Calculated properties

Calculations on KCu3F8 (C2/m) with r2SCAN meta-GGA yield a calculated band gap of 0.44 eV. Calculations on the tetragonal Ti<sub>4</sub>CoSn (101) surface (P4/mcc, tetragonal) (6.0 Å thick film) with HSE06 hybrid DFT yield a calculated band gap of 0.00 eV. Calculations on tetragonal Sr<sub>2</sub>CuO<sub>4</sub> (I4/mmm, tetragonal) with r²SCAN+rVV10 yield a calculated band gap of 0.00 eV. With HSE06 hybrid DFT, we obtain for LuAgO2 (P63/mmc) a calculated band gap of 3.54 eV. Calculations on rhombohedral Mg<sub>2</sub>Pb<sub>2</sub>SnS<sub>5</sub> (R3m, rhombohedral) (at 4 GPa) with DFT-LDA yield a calculated band gap of 0.00 eV. With GGA-PBEsol, we obtain for cubic Ca<sub>2</sub>AuP (Fm-3m, cubic) a calculated band gap of 0.26 eV. Calculations on tetragonal CsAuO (I4/mmm, tetragonal) with HSE06 hybrid DFT yield a calculated band gap of 2.47 eV. With r2SCAN meta-GGA, we obtain for ThPtIn (P-62m) a calculated band gap of 0.00 eV. Calculations on ScMo2AlIn3 (Cm) with HSE06 hybrid DFT yield a calculated band gap of 0.00 eV. With HSE03, we obtain for ScTiFe2C (P4/mmm) a calculated band gap of 0.00 eV. With DSH, we obtain for rhombohedral ordered Sn<sub>1.5</sub>Ge<sub>0.5</sub>O<sub>3</sub> (R3, rhombohedral) a calculated band gap of 4.16 eV. With LDA (VWN), we obtain for monoclinic Ta<sub>8</sub>Nb<sub>2</sub>Pd (C2/m, monoclinic) a calculated band gap of 0.00 eV. With r²SCAN+rVV10, we obtain for monoclinic C<sub>4</sub>H<sub>8</sub>N<sub>10</sub>O<sub>4</sub> (P2<sub>1</sub>/c, monoclinic) a calculated band gap of 3.79 eV. With HSE06 hybrid DFT, we obtain for trigonal La<sub>2</sub>SSeH<sub>2</sub> (P-3m1, trigonal) a calculated band gap of 2.92 eV. With HSE06 hybrid DFT, we obtain for orthorhombic Rb<sub>2</sub>CdH<sub>4</sub> (Pnma, orthorhombic) a calculated band gap of 4.87 eV. Calculations on cubic KTaO<sub>3</sub> with WC yield a calculated band gap of 2.14 eV. In the lab, it shows a band gap of 3.5 eV (perovskite). Calculations on hexagonal LiTaO<sub>2</sub> (P6<sub>3</sub>/mmc, hexagonal) with PBE0-1/3 yield a calculated band gap of 3.92 eV. With HSE06 hybrid DFT, we obtain for YCu3S3 (R-3) a calculated band gap of 2.21 eV. Experiment gives YCu3S3 (trigonal, P-3) a band gap of 1.78 eV (conductivity). With HSE06 with spin-orbit coupling, we obtain for orthorhombic SbTeI (Pnma, orthorhombic) a calculated band gap of 1.25 eV. Experiment gives SbTeI (phase not stated) an optical gap of 1.28 eV (in the basal plane, E perpendicular to c). Calculations on monoclinic Nb<sub>4</sub>Ru<sub>5</sub>Ag (C2/m, monoclinic) with HSE06 hybrid DFT yield a calculated band gap of 0.00 eV. Calculations on PbSnTeSe (P21/m) (+2.4% shear strain between [100] and [010]) with MS2 yield a calculated band gap of 0.22 eV. With HSE06 hybrid DFT, we obtain for orthorhombic GdCdTiSbO<sub>7</sub> (Imma, orthorhombic) a calculated band gap of 4.48 eV. With HSE06 hybrid DFT, we obtain for tetragonal Bi<sub>2</sub>PoO<sub>4</sub>Se (P4/mmm, tetragonal) a calculated band gap of 1.24 eV. Calculations on tetragonal Li<sub>2</sub>VPN<sub>4</sub> (I-4, tetragonal) with HSE06 hybrid DFT yield a calculated band gap of 2.94 eV.